Computed values

## Ni2Al5 [R-3m]
DFT (LDA) results
unit cell volume (hexagonal axes, 21 atoms): 285.5 Å³

## Ca2Cu2Ga [Immm]
DFT-PBEsol results
volume of the conventional unit cell (Z = 2): 199.7 Å³

## SnVS4 [P2/m]
rVV10 results
cell volume V (6 atoms): 125.3 Å³

## CrRh3S4 [P-43m]
DFT-r2SCAN results
volume of the conventional unit cell (Z = 1): 160.6 Å³

## Ca2MgS3 [Pnma]
DFT-r2SCAN results
cell volume V: 550.3 Å³
number of formula units Z: 4
volume per atom: 22.93 Å³

## In5Ga2AsSb6 [R3m]
DFT-HSE06 results
cell volume V (hexagonal axes, 42 atoms): 1359 Å³
volume per atom: 32.35 Å³

## NiAs-type MoN
DFT-PBE results
unit-cell volume (4 atoms): 40.18 Å³
volume per atom: 10.04 Å³

## Ge3Si3N8 [Cc]
DFT-PBE results
unit cell volume: 652.9 Å³
number of formula units Z: 4